CsCuSe (Cmcm) / GGA-PBEsol / density ρ 4.33 g/cm^3
YFeNiSi2 (I-4m2), (1 0 0) face, film 7.7 angstroms in thickness / GGA-PBE (remark: doubtful: it includes the strain energy of another functional's geometry) / surface energy σ 2.04 J m⁻²
Pb2CdF6 (Immm) / r2SCAN meta-GGA / volume per atom 15.8 A^3/atom
calcium boride (Pm-3m) / GGA-PBEsol / theoretical band gap E_g 0.00 eV [lab value: band gap = 1.0 eV]
Tl4CdTe3 (I4/mcm) / r2SCAN+rVV10 / density ρ 8.91 g/cm^3 / energy relative to the most stable decomposition products 50 meV atom⁻¹ / atomisation energy per atom 2.60 eV/atom / N(E_F) 0.04 per eV per atom
Fe8Co7Rh3 (P4/mbm) / r2SCAN meta-GGA / site magnetic moment (max.) 3.16 μB / saturation magnetisation μ_0M_s 2.16 T / abs(P(E_F)) 50 % / energy of the lowest non-ferromagnetic order relative to the ferromagnetic state 135 meV per magnetic atom
Li(H2S)(SH) (C2/m) / rev-vdW-DF2 / density ρ 1.24 g/cm^3 / energy relative to the most stable decomposition products 29 meV atom⁻¹
ordered SnS1.75Se0.25 (Cm), 2D sheet, 1-layer / SevenNet-l3i5+D3(BJ) (machine-learned potential) / cleaving energy 0.33 J m⁻²
BaAgSb (P63/mmc) / HSE06 hybrid DFT / theoretical direct gap E_g^dir 1.09 eV
ZnPoF6 (R-3) / r2SCAN meta-GGA / density ρ 5.44 g/cm^3 / atomisation energy per atom 3.52 eV/atom
ordered In0.5Al0.125Ga0.375P0.75As0.25 (Pm) / GFN1-xTB (tight binding) / volume per atom 24.3 A^3/atom
MnFe2V3O12 (Cc) / r2SCAN+U / magnetic moment per atom 0.22 μB/atom